First-principles data

Compound; Space group; Theory; Result
In2Se3; Imm2; r²SCAN+rVV10; "In phonon band center 123 cm^-1; Se phonon band center 140 cm^-1"
cubic cadmium peroxide; -; r²SCAN; "Cd phonon band center 126 cm^-1; O phonon band center 405 cm^-1"
Sm3ReO7; Amm2; r²SCAN; "Sm phonon band center 138 cm^-1; Re phonon band center 189 cm^-1; O phonon band center 413 cm^-1"
BaFe2(PO4)2; P1, #1; r²SCAN+U; "Ba phonon band center 84 cm^-1; Fe phonon band center 199 cm^-1; P phonon band center 636 cm^-1; O phonon band center 497 cm^-1"
PdF2 (palladium(II) fluoride); Pa-3, #205; r²SCAN; "Pd phonon band center 163 cm^-1; F phonon band center 284 cm^-1"
Hf2Pt2InBi; I-42d, #122; r²SCAN; "Hf phonon band center 124 cm^-1; Pt phonon band center 121 cm^-1; In phonon band center 144 cm^-1; Bi phonon band center 113 cm^-1"
Sr2SnO2S2; C2/m; r²SCAN; "Sr phonon band center 131 cm^-1; Sn phonon band center 157 cm^-1; O phonon band center 410 cm^-1; S phonon band center 200 cm^-1"
pyrochlore gadolinium pyrogermanate; -; r²SCAN; "Gd phonon band center 138 cm^-1; Ge phonon band center 269 cm^-1; O phonon band center 464 cm^-1"
Ag2InAlO4; P-3m1, #164; r²SCAN; "Ag phonon band center 118 cm^-1; In phonon band center 193 cm^-1; Al phonon band center 341 cm^-1; O phonon band center 456 cm^-1"
GaPSeS3; P1, #1; r²SCAN; "Ga phonon band center 174 cm^-1; P phonon band center 397 cm^-1; Se phonon band center 145 cm^-1; S phonon band center 252 cm^-1"
CN; Pnnm, #58; r²SCAN; "C phonon band center 956 cm^-1; N phonon band center 832 cm^-1"
Sr4RhO6; R-3c, #167; r²SCAN; "Sr phonon band center 143 cm^-1; Rh phonon band center 248 cm^-1; O phonon band center 363 cm^-1"